Simulation summary

1. ScRuGa (P-62m), 99Ru Mössbauer spectrum: r2SCAN meta-GGA mean isomer shift against Ru metal -0.15 mm/s
2. Y2Co3Ru3B4 (P2/m), 99Ru Mössbauer spectrum: r2SCAN meta-GGA mean isomer shift against Ru metal -0.13 mm/s